First-principles data

Crystal	Symmetry	Functional	Result
MgCd3S4 (magnesium cadmium sulfide)	R3m, rhombohedral	DFT (r2SCAN)	conventional cell volume (hexagonal axes) 592.8 Å³; number of atoms in the cell 24; volume per atom 24.70 Å³
In7AlN7As	Pm, monoclinic	DFT-PBEsol	unit-cell volume 255.8 Å³; number of formula units Z 1
Mg7CdO8 (magnesium cadmium oxide)	Pmmm, orthorhombic	PET-MAD-S 1.6 (machine-learned potential)	unit cell volume 157.2 Å³; number of atoms in the cell 16; volume per atom 9.826 Å³
intermetallic NbSn	P2_13, cubic	optPBE-vdW	volume of the unit cell 164.8 Å³; number of formula units Z 4; volume per atom 20.60 Å³